DFT results

monoclinic Ba1 Cr1 Cu1 F7 (No. 5) / r2SCAN+U / energy separation to the next valence band of the same spin: 0.00 eV
monoclinic As3 Cu2 P1 Si2 (No. 5) / r²SCAN / bulk resistivity times mean free path along the axis where the product is largest: 19.6 ×10⁻¹⁶ Ω m²
rhombohedral Cr3 In1 Mn2 Se8 (0001) surface (No. 166), top layer a half layer of In, then Mn, from the bulk band edges / HSE / surface electron affinity: 4.71 eV
orthorhombic Ag2 Ge1 Mg1 S4 (No. 31), p-type carriers / HSE06 + spin-orbit coupling / peak thermoelectric power factor per relaxation time at room temperature: 9.5 ×10¹⁰ W/(m K² s) / peak thermoelectric power factor per relaxation time at 600 K: 24 ×10¹⁰ W/(m K² s) / peak thermoelectric power factor per relaxation time at 900 K: 35 ×10¹⁰ W/(m K² s)